{"formula": "Ga2TaNbO8", "sg": "Cm", "xc": "r²SCAN", "unit cell volume [Å³]": 298.4, "number of formula units Z": 2, "volume per atom [Å³]": 12.43}
{"formula": "α-cristobalite silica", "sg": "P41212", "xc": "PBEsol", "unit cell volume [Å³]": 177.0, "number of formula units Z": 4}
{"formula": "Sr2ZrNbO6", "sg": "P4/mmm", "xc": "PBEsol", "unit cell volume [Å³]": 135.5, "number of formula units Z": 1}
{"formula": "Li2Y2HgTeSe4", "sg": "R3m", "xc": "r2SCAN+D4", "unit cell volume (hexagonal axes) [Å³]": 789.3, "number of formula units Z": 3}
{"formula": "scandium vanadate", "sg": "P2/c", "xc": "r²SCAN", "unit cell volume (Z = 2) [Å³]": 123.0}
{"formula": "Mn2BiSb", "sg": "P63/mmc", "xc": "r²SCAN", "cell volume [Å³]": 188.2, "number of formula units Z": 2}
{"formula": "Ba3Sr2Au4", "sg": "C2/m", "xc": "r²SCAN", "volume of the conventional unit cell [Å³]": 704.3, "number of atoms in the cell": 18}
{"formula": "Sn2PbCd2S5", "sg": "C2/m", "xc": "r²SCAN", "conventional cell volume (20 atoms) [Å³]": 469.0}
{"formula": "BaLaS2Cl", "sg": "P4/nmm", "xc": "PET-MAD-S 1.6 (machine-learned potential)", "volume of the unit cell [Å³]": 293.4, "number of formula units Z": 2}
{"formula": "Zr2Ti2CN3", "sg": "R-3m", "xc": "r²SCAN", "volume of the conventional unit cell (hexagonal axes) [Å³]": 264.1, "number of atoms in the cell": 24, "volume per atom [Å³]": 11.00}
{"formula": "molybdenum diselenide", "sg": "P-6m2", "xc": "MACE-MPA-0+D3(BJ) (machine-learned potential)", "cell volume [Å³]": 186.5, "number of atoms in the cell": 9}
{"formula": "AsGaO2S", "sg": "P4mm", "xc": "r²SCAN", "unit cell volume (5 atoms) [Å³]": 71.31, "volume per atom [Å³]": 14.26}